r2SCAN+SOC run on Zr6PdSe2 in P-62m, at 15 GPa finished: electronic density of states near the Fermi level (within about 0.2 eV) = 0.476 states/eV per atom
HSE06 run on (010)-oriented NiSe4V2 surface in C2/m, #12, 6.7 Å film finished: electronic density of states near the Fermi level (within about 0.2 eV) = 0.226 states/eV per atom
BEEF-vdW run on AgIn3NiRh in Amm2, #38, +1% biaxial strain in the (001) plane finished: electronic density of states near the Fermi level (within about 0.2 eV) = 0.482 states/eV per atom, average in-plane stress (tensile positive) = 1.383 GPa
HSE12 run on Ir3Sc in Pm-3m, #221, on the lattice of VIr3 finished: electronic density of states near the Fermi level (within about 0.2 eV) = 0.531 states/eV per atom, average vF = 6.992 10⁵ m/s
vdW-DF3-opt1 run on Bi2Ru in Pnnm, #58 finished: electronic density of states near the Fermi level (within about 0.2 eV) = 0.257 states/eV per atom, total energy with respect to the C2/m structure = -12.65 meV/atom
r2SCAN run on Si3Sn2 in Imm2, #44, at 3 GPa finished: electronic density of states near the Fermi level (within about 0.2 eV) = 0.056 states/eV per atom
vdW-DF run on HfSn2Te6 in C2/m, #12 (remark: doubtful) finished: electronic density of states near the Fermi level (within about 0.2 eV) = 0.507 states/eV per atom
r2SCAN run on Ag2CSc2 in R-3m, #166 finished: electronic density of states near the Fermi level (within about 0.2 eV) = 0.402 states/eV per atom
r2SCAN+SOC run on InNbZr in I4mm, #107 finished: electronic density of states near the Fermi level (within about 0.2 eV) = 1.065 states/eV per atom, average vF = 2.412 10⁵ m/s
r2SCAN run on Nb5Ru in P4/mmm, #123, +1% biaxial strain in the (001) plane finished: electronic density of states near the Fermi level (within about 0.2 eV) = 0.743 states/eV per atom, E_strain = 3.409 meV/atom, average in-plane stress (tensile positive) = 3.436 GPa
PBEsol run on YTiF6 in Fm-3m finished: electronic density of states near the Fermi level (within about 0.2 eV) = 0.877 states/eV per atom, spin polarization near EF = 100 %, largest local spin magnetic moment μ_spin = 0.686 μB
HSE06 run on AlCuZn in Ama2, #40, on the lattice of AuCuAl finished: electronic density of states near the Fermi level (within about 0.2 eV) = 0.148 states/eV per atom
WC run on Ni3Ta in Pm-3n, #223 finished: electronic density of states near the Fermi level (within about 0.2 eV) = 0.916 states/eV per atom
HISS run on AlMg2Pd in P63/mmc, #194 finished: electronic density of states near the Fermi level (within about 0.2 eV) = 0.243 states/eV per atom, isotropic shear modulus μ (Hill approximation) = 43.89 GPa, aggregate Young's modulus Y (VRH) = 111.3 GPa, stiffness matrix element C11 = 149.7 GPa, stiffness matrix element C12 = 80.83 GPa, stiffness matrix element C13 = 40.24 GPa
GAM run on MoNb2Pt in P4/mmm, #123 finished: electronic density of states near the Fermi level (within about 0.2 eV) = 0.941 states/eV per atom, average vF = 3.699 10⁵ m/s
PBEsol run on MgTa2B6 in P6/mmm finished: electronic density of states near the Fermi level (within about 0.2 eV) = 0.147 states/eV per atom, isotropic shear modulus μ (Hill approximation) = 242.7 GPa, aggregate Young's modulus Y (VRH) = 558.9 GPa, stiffness matrix element C11 = 628.7 GPa, stiffness matrix element C12 = 87.35 GPa, stiffness matrix element C13 = 124.6 GPa
r2SCAN run on Mo3Pt5 in Pmm2, #25, +3.6% uniaxial strain along [100], other dimensions held finished: electronic density of states near the Fermi level (within about 0.2 eV) = 0.788 states/eV per atom, applied uniaxial stress (σ > 0 for tension) = 12.16 GPa
r2SCAN run on Ba2BiDyO6 in Fm-3m, #225 (remark: doubtful: the average over energy may be far from the value at the Fermi level itself, and can even change the other way) finished: electronic density of states near the Fermi level (within about 0.2 eV) = 0.298 states/eV per atom
r2SCAN+SOC run on Pd2Ti3W in Cmmm, #65, at 1.5 GPa finished: electronic density of states near the Fermi level (within about 0.2 eV) = 0.900 states/eV per atom
MS-PBEl run on AgPd5Si in P4/mmm, #123 finished: electronic density of states near the Fermi level (within about 0.2 eV) = 0.473 states/eV per atom
HSE06 run on LiNiRhTa in I-4m2, #119 finished: electronic density of states near the Fermi level (within about 0.2 eV) = 0.325 states/eV per atom, average vF = 5.916 10⁵ m/s
PBEsol+U run on AsAuO2Zr4 in P-6m2, #187 finished: electronic density of states near the Fermi level (within about 0.2 eV) = 0.424 states/eV per atom
vdW-DF2 run on GaNi2PtSc4 in R-3m, #166 finished: electronic density of states near the Fermi level (within about 0.2 eV) = 0.704 states/eV per atom
PBEsol run on (10-10)-oriented NbW2 surface in P-3m1, #164, 3.9 Å film finished: electronic density of states near the Fermi level (within about 0.2 eV) = 1.063 states/eV per atom